Simulation summary

Compound & Symmetry & Case & Method & Result \\
\hline
BaMn(SO4)2 & R-3 & - & r²SCAN+U & Js 0.37 T \\
HfTaTc2 & Fm-3m & - & r2SCAN & Hf–Tc nearest-neighbor distance 2.78 Å; Ta–Tc nearest-neighbor distance 2.78 Å \\
CmBO3 & Pnma & - & r2SCAN & electron effective mass me* along the b direction 15 m_e; c-axis electron effective mass 20 m_e; electron effective mass along the a axis 34 m_e \\
BaLaAuSe3 & P2_1/m & - & HSE06 & calculated band gap Eg 1.42 eV \\
ScZrMo4 & F-43m & - & r2SCAN & bare intraband plasma frequency ħω_p 4.94 eV; energy of the lowest plasmon mode 10.38 eV; plasmonic quality factor −ε1/ε2 at 633 nm 0.09; solar absorptivity of the opaque material 34 %; luminous transmittance of a 10 nm thick film 11 %; ⟨ε2^inter⟩ (800–2500 nm) 51 \\
Rb5SiAs3 & Pnma & - & r²SCAN+rVV10 & E above hull 0.0 meV/atom; cohesive energy per atom 2.59 eV per atom; density ρ 3.71 g/cc \\
Mg2PdAu8 & C2/m & - & r2SCAN & Vzz(Mg) 0.08 ×10²¹ V/m²; asymmetry parameter η of the Mg EFG tensor 0.27; Mg quadrupolar coupling constant CQ (absolute value) 0.407 MHz; highest zero-field quadrupole resonance frequency of the Mg nuclei 0.120 MHz; Vzz(Pd) -5.89 ×10²¹ V/m²; asymmetry parameter η of the Pd EFG tensor 0.32 \\
CdIn2SiAs4 & I-42m & at 300 kelvin & r²SCAN+rVV10 & phononic part of the thermal conductivity for heat flow along the crystallographic a axis 9.0 W/mK; lattice thermal conductivity κl in the b direction 9.0 W/mK; c-axis phonon thermal conductivity kph 7.9 W/mK \\